Calculated properties

compound & symmetry & functional & result \\
\hline
CaCu5Al2 & Immm & r²SCAN & permittivity at 633 nm (ε1) -19; permittivity at 633 nm (ε2) 7.1 \\
Sc4Ni3Zn & P4/mmm & r²SCAN & permittivity at 633 nm (ε1) 1.3; permittivity at 633 nm (ε2) 7.4 \\
CaMgGa & Pmmn & r²SCAN & permittivity at 633 nm (ε1) -12; permittivity at 633 nm (ε2) 29 \\
Pt-Ag compound PtAg$_{15}$ & P$\bar{6}$m2 & r²SCAN & permittivity at 633 nm (ε1) -14; permittivity at 633 nm (ε2) 6.2 \\
BaCuTe2Se4 & I-42m & r²SCAN+rVV10 & permittivity at 633 nm (ε1) -0.12; permittivity at 633 nm (ε2) 6.0 \\
Sc-Ag-Zn compound ScAgZn$_4$ & P6/mmm & r²SCAN & permittivity at 633 nm (ε1) -7.2; permittivity at 633 nm (ε2) 14 \\
uranium osmium boride (UOs$_3$B$_2$) & P6/mmm & r²SCAN & permittivity at 633 nm (ε1) 7.5; permittivity at 633 nm (ε2) 27 \\
AsSeTb & Pnma & r²SCAN & permittivity at 633 nm (ε1) 6.5; permittivity at 633 nm (ε2) 17 \\
calcium iridium boride (CaIr$_2$B$_2$) & Fddd & r²SCAN & permittivity at 633 nm (ε1) 7.4; permittivity at 633 nm (ε2) 12 \\
Sc6Ru5Ga & Immm & r²SCAN & permittivity at 633 nm (ε1) 0.16; permittivity at 633 nm (ε2) 14 \\
MoAlB4 & Immm & r²SCAN & permittivity at 633 nm (ε1) 4.0; permittivity at 633 nm (ε2) 10 \\
La2Pt3AgZn4 & P-4m2 & r²SCAN & permittivity at 633 nm (ε1) -7.4; permittivity at 633 nm (ε2) 12 \\
In-Sn compound In$_6$Sn$_5$ & C2/m & r²SCAN & permittivity at 633 nm (ε1) -33; permittivity at 633 nm (ε2) 24 \\
barium strontium ruthenium silicide (BaSrRu$_2$Si$_2$) & P4mm & r²SCAN+rVV10 & permittivity at 633 nm (ε1) 4.7; permittivity at 633 nm (ε2) 8.3 \\
Hf-Mo-Pd compound Hf$_4$MoPd$_3$ & P4/mmm & r²SCAN & permittivity at 633 nm (ε1) -5.1; permittivity at 633 nm (ε2) 17 \\
Li-Ca-Pt compound Li$_4$Ca$_5$Pt$_4$ & I4/m & r²SCAN & permittivity at 633 nm (ε1) -4.9; permittivity at 633 nm (ε2) 10 \\
europium neptunium phosphide (EuNpP$_2$) & R$\bar{3}$m & r²SCAN & permittivity at 633 nm (ε2) 8.9 \\
AsB$_2$Ta$_5$ & I4/mcm & r²SCAN & permittivity at 633 nm (ε1) 3.3; permittivity at 633 nm (ε2) 22 \\
Y-Ni-Au compound Y$_3$Ni$_2$Au & P4/mmm & r²SCAN & permittivity at 633 nm (ε1) -1.9; permittivity at 633 nm (ε2) 8.2 \\
Ca-Au-Zn compound Ca$_3$Au$_2$Zn & P4/mmm & r²SCAN & permittivity at 633 nm (ε1) -6.6; permittivity at 633 nm (ε2) 3.6 \\
Ca2PdPt3Sb4 & P-4m2 & r²SCAN & permittivity at 633 nm (ε1) -5.1; permittivity at 633 nm (ε2) 9.2 \\
Ti-Cr-Cu compound Ti$_2$CrCu & P4/mmm & r²SCAN & permittivity at 633 nm (ε1) 4.9; permittivity at 633 nm (ε2) 23 \\
Ti-Nb-In compound Ti$_2$NbIn & Cmcm & r²SCAN & permittivity at 633 nm (ε1) 3.2; permittivity at 633 nm (ε2) 21 \\
Mg8InSn4 & Pm-3m & r²SCAN & permittivity at 633 nm (ε1) 12; permittivity at 633 nm (ε2) 31 \\